Computed values

AgK5O2Pt (space group P4/mmm) by HSE06 → calculated E_gap 0.70 eV